Simulation summary

RbSbTe2 (R-3m, No. 166) by r²SCAN → unit cell volume (hexagonal axes, 12 atoms) 452.7 Å³
ZrSSe (P3m1, No. 156) by PET-OMat-S+D3(BJ) (machine-learned potential) → unit cell volume 69.50 Å³, number of atoms in the cell 3
Cs2POF5 (I4mm, No. 107) by r²SCAN → unit cell volume 352.5 Å³, number of atoms in the cell 18, volume per atom 19.58 Å³
Al3Fe4 (I4/mmm, No. 139) by PBEsol → unit cell volume 170.2 Å³, number of atoms in the cell 14
PbNaCl3 (Pm, No. 6) by PBEsol → unit cell volume 167.4 Å³, number of formula units Z 1, volume per atom 33.47 Å³
YAgS2 (Pm) by r²SCAN → unit cell volume 258.0 Å³, number of formula units Z 3
YFeSi (P4/nmm) by PET-OMat-S (machine-learned potential) → unit cell volume 106.1 Å³, number of formula units Z 2
Hg3S2Se (P3m1, No. 156) by PBEsol → unit cell volume (12 atoms) 319.9 Å³
PbSi4O9 (P-6c2, No. 188) by PBEsol → unit cell volume 336.9 Å³, number of formula units Z 2
MgPb3S4 (I-43m, No. 217) by r²SCAN → unit cell volume (64 atoms) 1570 Å³
ZrFe4Pd (F-43m) by PBEsol → unit cell volume 311.3 Å³, number of atoms in the cell 24
MoReSe2Te2 (P-6m2) by rev-vdW-DF2 → unit cell volume (6 atoms) 138.8 Å³
Ru4AuGa5 (P4/mmm) by r²SCAN → unit cell volume (10 atoms) 140.6 Å³
SiPN3 (Cc, No. 9) by r²SCAN → unit cell volume (Z = 4) 224.4 Å³
MoFe2Pt3 (P4/mmm) by PET-OMat-S (machine-learned potential) → unit cell volume (Z = 1) 86.82 Å³, volume per atom 14.47 Å³
SnAg2Se3 (Imm2, No. 44) by r2SCAN+rVV10 → unit cell volume (12 atoms) 328.0 Å³